## CeIr2Ge2 in P4/nmm
SOGGA results
remark: doubtful: it includes the strain energy of another functional's geometry
energy of formation: -0.77 eV/atom

## Ga3AlN2P2 in R3m
r2SCAN+SOC results
remark: doubtful: it includes the strain energy of another functional's geometry
energy of formation: -0.39 eV/atom

## Cs2RuTe3O12 in R-3m, rhombohedral
DFT-r2SCAN results
energy of formation: -1.33 eV/atom

## InGa6As4Sb3 in Cm, monoclinic
BEEF-vdW results
remark: doubtful: it includes the strain energy of another functional's geometry
energy of formation: -0.21 eV/atom

## BaPb2 in P-3m1
r2SCAN+D3(BJ) results
remark: doubtful: it includes the strain energy of another functional's geometry
energy of formation: -0.66 eV/atom

## CeZnAsN in R-3m, rhombohedral
DFT-r2SCAN results
energy of formation: -1.14 eV/atom

## Mn2TiO6 in P21, monoclinic
DFT-r2SCAN results
energy of formation: -2.38 eV/atom

## Sc3TiN3 in Cm, monoclinic
DFT-r2SCAN results
energy of formation: -1.81 eV/atom

## Ca2IrO4 in I41/acd, tetragonal
DFT-r2SCAN results
energy of formation: -2.21 eV/atom

## LiCuVO4 in Imma
r2SCAN+D4 results
energy of formation: -2.06 eV/atom

## Ti4Mo2C3S3 in C2/c, monoclinic
DFT-r2SCAN results
energy of formation: -1.07 eV/atom

## Sr2CoSbO6 in C2/m, monoclinic
r2SCAN+U results
energy of formation: -2.29 eV/atom

## AcPtI in P-3m1, trigonal
r2SCAN+rVV10 results
energy of formation: -1.45 eV/atom

## La2AgAu in P21/m, monoclinic
DFT-r2SCAN results
energy of formation: -0.58 eV/atom

## GdPSeS3 in P21/m
r2SCAN+rVV10 results
energy of formation: -1.16 eV/atom

## LaZn2P2 in I4/mmm, tetragonal
PET-OMat-S (machine-learned potential) results
energy of formation: -0.66 eV/atom

## Sc2ReSi2 in P4/mbm, tetragonal
DFT-r2SCAN results
energy of formation: -0.76 eV/atom

## CaNiRh2C in P4/mmm, tetragonal
DFT-r2SCAN results
energy of formation: -0.23 eV/atom

## Ti2W2N3 in I4/mmm, tetragonal
DFT-r2SCAN results
energy of formation: -1.10 eV/atom

## Sb2PS2 in C2/m, monoclinic
HSE06+D3(BJ) results
energy of formation: -0.27 eV/atom

## InAl3As3Bi in P3m1, trigonal
PET-OMat-S (machine-learned potential) results
energy of formation: -0.22 eV/atom

## Cs in Im-3m
DFT-r2SCAN results
energy of formation: 0.00 eV/atom

## NiPd6Sn in P4/mmm, tetragonal
DFT-r2SCAN results
energy of formation: -0.21 eV/atom

## Ta5C4 in I4/m, tetragonal
DFT-r2SCAN results
energy of formation: -0.69 eV/atom

## Zn(H2SO4)2(HSO4)2 in P21/c, monoclinic
r2SCAN+rVV10 results
energy of formation: -1.32 eV/atom

## Li3AgLu4S8 in P-3m1, trigonal
PET-OMat-S (machine-learned potential) results
energy of formation: -1.69 eV/atom

## CrFe2ScN in P4/mmm
DFT-HSE06 results
remark: doubtful
energy of formation: -0.13 eV/atom

## Mg4Au4Al3Ga in P-43m, cubic
SCAN results
remark: doubtful: it includes the strain energy of another functional's geometry
energy of formation: -0.65 eV/atom

## Pd9Ag2Sb in P4/mmm
DFT-r2SCAN results
energy of formation: -0.16 eV/atom

## Cr5Ni in Cmmm
DFT-PBEsol results
remark: doubtful
energy of formation: 0.11 eV/atom

## LiZn2InS4 in I-42m
DFT-r2SCAN results
energy of formation: -1.05 eV/atom

## SrCeF6 in Fm-3m, cubic
DFT-r2SCAN results
energy of formation: -4.03 eV/atom